First-principles data

formula & space group & theory & result \\
\hline
Co2Rh3Ir4 intermetallic & C2/m & r2SCAN & product of resistivity and electron mean free path along the least favourable axis 18.6 ×10⁻¹⁶ Ω m² \\
Ti8MoBi2 intermetallic & C2/m & r2SCAN & product of resistivity and electron mean free path along the least favourable axis 47.0 ×10⁻¹⁶ Ω m² \\
hexagonal CoNiP & P-62m & r2SCAN & product of resistivity and electron mean free path along the least favourable axis 36.1 ×10⁻¹⁶ Ω m² \\
MnCoSn4 intermetallic & I4/m & r2SCAN & product of resistivity and electron mean free path along the least favourable axis 43.0 ×10⁻¹⁶ Ω m²; charge-current spin polarization Pj 87 % \\
Ba2Rh6SnAs & R-3 & r2SCAN & product of resistivity and electron mean free path along the least favourable axis 35.6 ×10⁻¹⁶ Ω m² \\
hafnium gold gallium nitride (Hf4AuGaN2) & P-6m2 & r2SCAN & product of resistivity and electron mean free path along the least favourable axis 45.6 ×10⁻¹⁶ Ω m² \\
Na2PdAuIn4 intermetallic & Amm2 & r2SCAN & product of resistivity and electron mean free path along the least favourable axis 22.6 ×10⁻¹⁶ Ω m² \\
Au6Zn12Sn intermetallic & R-3m & r2SCAN & product of resistivity and electron mean free path along the least favourable axis 17.1 ×10⁻¹⁶ Ω m² \\
ZrTi2Au intermetallic & P42/mmc & r2SCAN & product of resistivity and electron mean free path along the least favourable axis 23.7 ×10⁻¹⁶ Ω m² \\
S6SbTi2 & C2/m & r2SCAN+rVV10 & product of resistivity and electron mean free path along the least favourable axis 741 ×10⁻¹⁶ Ω m² \\
barium copper antimonide (BaCuSb2) & Cmcm & r2SCAN+rVV10 & product of resistivity and electron mean free path along the least favourable axis 217 ×10⁻¹⁶ Ω m² \\
ScMgRh2 intermetallic & P4/mmm & r2SCAN & product of resistivity and electron mean free path along the least favourable axis 12.0 ×10⁻¹⁶ Ω m² \\
Ni2CuZn8 intermetallic & C2/m & r2SCAN & product of resistivity and electron mean free path along the least favourable axis 11.0 ×10⁻¹⁶ Ω m² \\
NbNi2Se2Te & P21/m & r2SCAN+rVV10 & product of resistivity and electron mean free path along the least favourable axis 88.8 ×10⁻¹⁶ Ω m² \\
scandium zirconium carbide (Sc2ZrC2) & R-3m & r2SCAN & product of resistivity and electron mean free path along the least favourable axis 138 ×10⁻¹⁶ Ω m² \\
Sc5Co2Ag intermetallic & I4/mcm & r2SCAN & product of resistivity and electron mean free path along the least favourable axis 28.1 ×10⁻¹⁶ Ω m²; charge-current spin polarization Pj 26 % \\
ClP5Sc6 & C2/m & r2SCAN & product of resistivity and electron mean free path along the least favourable axis 23.5 ×10⁻¹⁶ Ω m² \\
SrAg4Al9 intermetallic & I4/mcm & r2SCAN & product of resistivity and electron mean free path along the least favourable axis 19.9 ×10⁻¹⁶ Ω m² \\
SmNiZn intermetallic & P-62m & r2SCAN & product of resistivity and electron mean free path along the least favourable axis 20.9 ×10⁻¹⁶ Ω m² \\
YRhAl2 intermetallic & Cmcm & r2SCAN & product of resistivity and electron mean free path along the least favourable axis 16.8 ×10⁻¹⁶ Ω m² \\
Cu2AuSi & Pnma & r2SCAN & product of resistivity and electron mean free path along the least favourable axis 16.9 ×10⁻¹⁶ Ω m² \\
Ag2Au3Al2 intermetallic & C2/m & r2SCAN & product of resistivity and electron mean free path along the least favourable axis 14.2 ×10⁻¹⁶ Ω m² \\
Y3RuAl3 intermetallic & C2/m & r2SCAN & product of resistivity and electron mean free path along the least favourable axis 57.6 ×10⁻¹⁶ Ω m² \\
La2Pd4ZnAl3 intermetallic & P-4m2 & r2SCAN & product of resistivity and electron mean free path along the least favourable axis 35.4 ×10⁻¹⁶ Ω m² \\
Sr2MnCmO6 & P21/c & r2SCAN+U & product of resistivity and electron mean free path along the least favourable axis 31.7 ×10⁻¹⁶ Ω m²; charge-current spin polarization Pj 100 % \\
ZnMnTiS4 & Imma & r2SCAN & product of resistivity and electron mean free path along the least favourable axis 55.2 ×10⁻¹⁶ Ω m² \\
potassium hexafluoroplatinate(V) & R-3 & r2SCAN & product of resistivity and electron mean free path along the least favourable axis 95.4 ×10⁻¹⁶ Ω m²; charge-current spin polarization Pj -100 % \\
Ru & P63/mmc & r2SCAN & product of resistivity and electron mean free path along the least favourable axis 4.68 ×10⁻¹⁶ Ω m² \\
TaNbMo3 intermetallic & C2/m & r2SCAN & product of resistivity and electron mean free path along the least favourable axis 10.4 ×10⁻¹⁶ Ω m² \\
La3In2 intermetallic & P4/mbm & r2SCAN & product of resistivity and electron mean free path along the least favourable axis 29.8 ×10⁻¹⁶ Ω m² \\
Ba2Ag3AuZn4 intermetallic & P-4m2 & r2SCAN & product of resistivity and electron mean free path along the least favourable axis 25.8 ×10⁻¹⁶ Ω m² \\
NiPdGe2 & Pmn21 & r2SCAN & product of resistivity and electron mean free path along the least favourable axis 17.9 ×10⁻¹⁶ Ω m² \\